| Crystal | Space group | Method | Remark | Highest phonon wavenumber at q = 0 (without LO–TO splitting) [cm^-1] |
|---|---|---|---|---|
| ordered Hf0.25Zr0.75P | Pm-3m | HSE06 | without LO-TO splitting | 357 |